With r²SCAN+rVV10, we obtain for ordered Ga0.5Al0.5Sb (P-4m2, no. 115) a CBM effective mass of 0.14 mₑ. Calculations on Bi3SbSSeTe4 (Cm, no. 8) with mTASK yield a CBM effective mass of 0.22 mₑ. With LDA, we obtain for Ag2MgSiTe4 (I-42m, no. 121) a CBM effective mass of 0.09 mₑ. Calculations on Tl2NpPu2S6 (C2/m) with r²SCAN+rVV10 yield a CBM effective mass of 6.30 mₑ.